DFT results

According to r2SCAN, tetragonal Tc4TiZr4 in No. 139 has a conventional cell volume (18 atoms) of 318.4 Å³ and a volume per atom of 17.69 Å³.